First-principles data

Q: What does r²SCAN give for cubic GaTi$_3$C [No. 221]?
A: The C11 is 349 GPa, the C12 is 71.8 GPa and the C44 is 88.0 GPa.

Task: estimate the r2SCAN+rVV10 result for monoclinic SiH$_3$I [No. 14].
Answer: C46 0.3 GPa

Task: estimate the r²SCAN result for BiScIn2O6 [R3].
Answer: C11 264 GPa, C12 147 GPa, C13 111 GPa, C33 187 GPa, C44 59.6 GPa and C14 4.0 GPa

Task: estimate the r²SCAN result for Ni3Ga2Al [P4/mmm].
Answer: C11 210 GPa, C12 163 GPa, C13 160 GPa, C33 214 GPa, C44 110 GPa and C66 113 GPa

Task: estimate the r2SCAN+rVV10 result for monoclinic ScAuCaTe$_3$ [No. 11].
Answer: C46 0.0 GPa

Q: What does r²SCAN give for rhombohedral Cr$_4$Cu$_3$S$_8$ [No. 160]?
A: The C11 is 143 GPa, the C12 is 51.6 GPa, the C13 is 58.3 GPa, the C33 is 154 GPa, the C44 is 29.7 GPa and the C14 is 3.1 GPa.

Q: What does r2SCAN+U give for triclinic Ti$_2$VO$_7$P [No. 1]?
A: The C24 is 24.7 GPa, the C25 is 1.7 GPa, the C26 is 26.9 GPa, the C34 is 25.0 GPa, the C35 is 17.4 GPa and the C36 is -11.9 GPa.

Task: estimate the r2SCAN+rVV10 result for C9H15CoNO7P2 [Cc, no. 9].
Answer: C11 61.8 GPa, C12 17.7 GPa, C13 26.7 GPa, C22 40.3 GPa, C23 11.1 GPa and C33 65.7 GPa